{"formula": "Eu2PI", "sg": "R-3m", "xc": "r²SCAN+rVV10", "resistivity times mean free path along worst axis [×10⁻¹⁶ Ω m²]": 202, "spin polarisation of current [%]": 100}
{"formula": "AlCrZn2", "sg": "P4/mmm", "xc": "r2SCAN", "resistivity times mean free path along worst axis [×10⁻¹⁶ Ω m²]": 28.3}
{"formula": "CaYZn10", "sg": "Pmmm", "xc": "r2SCAN", "resistivity times mean free path along worst axis [×10⁻¹⁶ Ω m²]": 19.3}
{"formula": "AlMn2Pt9", "sg": "P4/mmm", "xc": "r2SCAN", "resistivity times mean free path along worst axis [×10⁻¹⁶ Ω m²]": 11.4, "spin polarisation of current [%]": 11}
{"formula": "Sc2Zn3Zr", "sg": "P-3m1", "xc": "r2SCAN", "resistivity times mean free path along worst axis [×10⁻¹⁶ Ω m²]": 21.5}
{"formula": "Au4ScV", "sg": "P4/mmm", "xc": "r2SCAN", "resistivity times mean free path along worst axis [×10⁻¹⁶ Ω m²]": 60.0}
{"formula": "Ag5In2Mg2", "sg": "Amm2", "xc": "r2SCAN", "resistivity times mean free path along worst axis [×10⁻¹⁶ Ω m²]": 22.8}
{"formula": "AgCu3La4", "sg": "Pmm2", "xc": "r2SCAN", "resistivity times mean free path along worst axis [×10⁻¹⁶ Ω m²]": 27.3, "spin polarisation of current [%]": 3}